Computed values

We ran r2SCAN meta-GGA on Gd2HfO5 [C2/c] and found that its 50 K vibrational entropy is 19.2 J/(mol K), its 100 K vibrational entropy is 57.6 J/(mol K), its 200 K vibrational entropy is 131.2 J/(mol K), its 298 K vibrational entropy is 190.4 J/(mol K), its 600 K vibrational entropy is 314.4 J/(mol K) and its 1000 K vibrational entropy is 412.8 J/(mol K). When tetragonal RbAuO [I4/mmm] is calculated with r2SCAN meta-GGA, the 50 K vibrational entropy is 23.1 J/(mol K), the 100 K vibrational entropy is 51.9 J/(mol K), the 200 K vibrational entropy is 89.4 J/(mol K), the 298 K vibrational entropy is 114.9 J/(mol K), the 600 K vibrational entropy is 163.8 J/(mol K) and the 1000 K vibrational entropy is 201.3 J/(mol K). When monoclinic NiAl2Cl8 [C2/c] is calculated with r2SCAN+U+rVV10, the 50 K vibrational entropy is 46 J/(mol K), the 100 K vibrational entropy is 128 J/(mol K), the 200 K vibrational entropy is 257 J/(mol K), the 298 K vibrational entropy is 350 J/(mol K), the 600 K vibrational entropy is 530 J/(mol K) and the 1000 K vibrational entropy is 668 J/(mol K). We ran r2SCAN+U on rhombohedral NaMnCl3 [R-3] and found that its 50 K vibrational entropy is 20.0 J/(mol K), its 100 K vibrational entropy is 63.0 J/(mol K), its 200 K vibrational entropy is 132.0 J/(mol K), its 298 K vibrational entropy is 178.0 J/(mol K), its 600 K vibrational entropy is 263.0 J/(mol K) and its 1000 K vibrational entropy is 326.0 J/(mol K). We ran r2SCAN+U on triclinic LaNiO2(O2) [P-1] and found that its 50 K vibrational entropy is 9.6 J/(mol K), its 100 K vibrational entropy is 33.6 J/(mol K), its 200 K vibrational entropy is 83.4 J/(mol K), its 298 K vibrational entropy is 125.4 J/(mol K), its 600 K vibrational entropy is 214.8 J/(mol K) and its 1000 K vibrational entropy is 288.0 J/(mol K). When trigonal LiCaCrF6 [P-31c] is calculated with r2SCAN+U, the 50 K vibrational entropy is 10.8 J/(mol K), the 100 K vibrational entropy is 45.9 J/(mol K), the 200 K vibrational entropy is 126.0 J/(mol K), the 298 K vibrational entropy is 193.5 J/(mol K), the 600 K vibrational entropy is 333.9 J/(mol K) and the 1000 K vibrational entropy is 445.5 J/(mol K). We ran r2SCAN+rVV10 on ZrSeS [P21/m] and found that its 50 K vibrational entropy is 9.9 J/(mol K), its 100 K vibrational entropy is 31.5 J/(mol K), its 200 K vibrational entropy is 69.3 J/(mol K), its 298 K vibrational entropy is 96.0 J/(mol K), its 600 K vibrational entropy is 146.1 J/(mol K) and its 1000 K vibrational entropy is 183.9 J/(mol K). When orthorhombic Sr2BN2Cl [Pnma] is calculated with r2SCAN meta-GGA, the 50 K vibrational entropy is 16.2 J/(mol K), the 100 K vibrational entropy is 51.0 J/(mol K), the 200 K vibrational entropy is 112.2 J/(mol K), the 298 K vibrational entropy is 156.6 J/(mol K), the 600 K vibrational entropy is 246.0 J/(mol K) and the 1000 K vibrational entropy is 317.4 J/(mol K). We ran r2SCAN+U on Rb2NaMnF6 [I4/mmm] and found that its 50 K vibrational entropy is 30 J/(mol K), its 100 K vibrational entropy is 97 J/(mol K), its 200 K vibrational entropy is 213 J/(mol K), its 298 K vibrational entropy is 298 J/(mol K), its 600 K vibrational entropy is 461 J/(mol K) and its 1000 K vibrational entropy is 586 J/(mol K). When monoclinic CH4LiN3 [P2_1/c] is calculated with r2SCAN+rVV10, the 50 K vibrational entropy is 4.5 J/(mol K), the 100 K vibrational entropy is 18.9 J/(mol K), the 200 K vibrational entropy is 52.2 J/(mol K), the 298 K vibrational entropy is 82.8 J/(mol K), the 600 K vibrational entropy is 165.6 J/(mol K) and the 1000 K vibrational entropy is 247.5 J/(mol K). When tetragonal ZnCoGeO4 [P4_122] is calculated with r2SCAN+U, the 50 K vibrational entropy is 4.9 J/(mol K), the 100 K vibrational entropy is 24.5 J/(mol K), the 200 K vibrational entropy is 75.6 J/(mol K), the 298 K vibrational entropy is 121.8 J/(mol K), the 600 K vibrational entropy is 226.1 J/(mol K) and the 1000 K vibrational entropy is 310.8 J/(mol K). When monoclinic CoZrBr6 [C2/c] is calculated with r2SCAN+U+rVV10, the 50 K vibrational entropy is 60.8 J/(mol K), the 100 K vibrational entropy is 146.4 J/(mol K), the 200 K vibrational entropy is 264.8 J/(mol K), the 298 K vibrational entropy is 340.0 J/(mol K), the 600 K vibrational entropy is 476.8 J/(mol K) and the 1000 K vibrational entropy is 578.4 J/(mol K).